{"formula": "Gd2UO6", "sg": "Immm", "xc": "r²SCAN", "E_f [eV atom⁻¹]": -3.67}